DFT results

crystal & symmetry & functional & result \\
\hline
monoclinic Cu$_{2}$S$_{3}$Si & - & r²SCAN & elastic constant (C11) 152 GPa; elastic constant (C12) 60.6 GPa; elastic constant (C13) 52.2 GPa; elastic constant (C22) 157 GPa; elastic constant (C23) 54.0 GPa; elastic constant (C33) 157 GPa \\
NbTe$_{6}$Zr$_{2}$ & C2/m & r2SCAN+rVV10 & elastic constant (C44) 19.9 GPa; elastic constant (C55) 22.4 GPa; elastic constant (C66) 15.1 GPa; elastic constant (C15) 4.5 GPa; elastic constant (C25) 4.1 GPa; elastic constant (C35) 12.5 GPa \\
CaTe2 & I4/mcm & r2SCAN+rVV10 & elastic constant (C11) 71.3 GPa; elastic constant (C12) 51.1 GPa; elastic constant (C13) 17.4 GPa; elastic constant (C33) 64.7 GPa; elastic constant (C44) 23.3 GPa; elastic constant (C66) 54.7 GPa \\
LaIrZn2 & Cmcm & r²SCAN & elastic constant (C11) 140 GPa; elastic constant (C12) 55.9 GPa; elastic constant (C13) 105 GPa; elastic constant (C22) 115 GPa; elastic constant (C23) 47.7 GPa; elastic constant (C33) 93.8 GPa \\
Ca3NF3 & Pm-3m & r²SCAN & elastic constant (C11) 180 GPa; elastic constant (C12) 32.6 GPa; elastic constant (C44) 48.3 GPa \\
Ag$_{4}$Ba$_{3}$Ge$_{4}$ & Immm & r²SCAN & elastic constant (C11) 95.1 GPa; elastic constant (C12) 28.9 GPa; elastic constant (C13) 38.2 GPa; elastic constant (C22) 76.2 GPa; elastic constant (C23) 36.6 GPa; elastic constant (C33) 90.0 GPa \\
NbPdPt & Cmcm & r²SCAN & elastic constant (C11) 388 GPa; elastic constant (C12) 164 GPa; elastic constant (C13) 143 GPa; elastic constant (C22) 394 GPa; elastic constant (C23) 160 GPa; elastic constant (C33) 420 GPa \\
FeGaRhV & F-43m & r²SCAN & elastic constant (C11) 253 GPa; elastic constant (C12) 168 GPa; elastic constant (C44) 114 GPa \\
C$_{16}$H$_{24}$Cl$_{2}$N$_{2}$O$_{4}$ & P-1 & r2SCAN+rVV10 & elastic constant (C11) 24.4 GPa; elastic constant (C12) 14.1 GPa; elastic constant (C13) 13.8 GPa; elastic constant (C22) 31.0 GPa; elastic constant (C23) 14.7 GPa; elastic constant (C33) 32.9 GPa \\
CsTe$_{4}$ & P2$_{1}$/c & r2SCAN+rVV10 & elastic constant (C46) -2.5 GPa \\
Ca3Al2Sn2 & Immm & r²SCAN & elastic constant (C11) 111 GPa; elastic constant (C12) 18.2 GPa; elastic constant (C13) 26.1 GPa; elastic constant (C22) 68.2 GPa; elastic constant (C23) 19.8 GPa; elastic constant (C33) 102 GPa \\
P$_{2}$Rh$_{8}$Y & C2/m & r²SCAN & elastic constant (C46) -21.0 GPa \\
BiMn$_{2}$O$_{12}$Sr$_{3}$Ti$_{2}$ & C2/m & r2SCAN+U & elastic constant (C46) -6.2 GPa \\
DyMoO4Cl & C2/m & r²SCAN & elastic constant (C44) 15.8 GPa; elastic constant (C55) 37.0 GPa; elastic constant (C66) 5.9 GPa; elastic constant (C15) 9.5 GPa; elastic constant (C25) -3.8 GPa; elastic constant (C35) -4.9 GPa \\
Cr$_{3}$Mn$_{3}$O$_{8}$ & C2/m & r2SCAN+U & elastic constant (C46) 16.2 GPa \\
F$_{4}$Zr & P2$_{1}$/c & r²SCAN & elastic constant (C46) 7.5 GPa \\
O$_{6}$Pd$_{2}$Sn & C2/m & r2SCAN+rVV10 & elastic constant (C11) 140 GPa; elastic constant (C12) 72.3 GPa; elastic constant (C13) 97.6 GPa; elastic constant (C22) 355 GPa; elastic constant (C23) 58.0 GPa; elastic constant (C33) 139 GPa \\
Ca$_{2}$YZn$_{3}$ & P4/mmm & r²SCAN & elastic constant (C11) 67.9 GPa; elastic constant (C12) 33.5 GPa; elastic constant (C13) 31.6 GPa; elastic constant (C33) 68.7 GPa; elastic constant (C44) 37.9 GPa; elastic constant (C66) 39.5 GPa \\
BiIn$_{2}$SbTe$_{4}$ & P2/m & r2SCAN+rVV10 & elastic constant (C11) 75.0 GPa; elastic constant (C12) 18.7 GPa; elastic constant (C13) 28.6 GPa; elastic constant (C22) 74.7 GPa; elastic constant (C23) 28.5 GPa; elastic constant (C33) 49.4 GPa \\
CuNbO3 & P21/c & r²SCAN & elastic constant (C11) 252 GPa; elastic constant (C12) 171 GPa; elastic constant (C13) 150 GPa; elastic constant (C22) 285 GPa; elastic constant (C23) 146 GPa; elastic constant (C33) 226 GPa \\
O$_{16}$Rh$_{3}$RuSr$_{8}$ & I-4 & r²SCAN & elastic constant (C16) -2.7 GPa \\
SrMgAl & Imma & r²SCAN & elastic constant (C44) 33.3 GPa; elastic constant (C55) 29.4 GPa; elastic constant (C66) 22.9 GPa \\
IrNiTe$_{4}$ & P2/m & r2SCAN+rVV10 & elastic constant (C46) -4.3 GPa \\
S$_{5}$V$_{3}$ & P1 & r²SCAN & elastic constant (C45) -1.1 GPa; elastic constant (C46) 0.2 GPa; elastic constant (C56) 12.4 GPa \\